Calculated properties

MgGaAlTe4 in I-4 by r2SCAN+rVV10 => mean on site force constant (Mg) 78 N/m, mean on site force constant (Ga) 128 N/m, mean on site force constant (Al) 135 N/m, mean on site force constant (Te) 107 N/m
beta-V$_{3}$S by r²SCAN => mean on site force constant (V) 189 N/m, mean on site force constant (S) 228 N/m
monoclinic LiGaBr$_{3}$ in P2$_{1}$/m by r2SCAN+rVV10 => mean on site force constant (Li) 17 N/m, mean on site force constant (Ga) 171 N/m, mean on site force constant (Br) 67 N/m
ZnCr2O4 in Fd-3m by r2SCAN+U => mean on site force constant (Zn) 170 N/m, mean on site force constant (Cr) 382 N/m, mean on site force constant (O) 247 N/m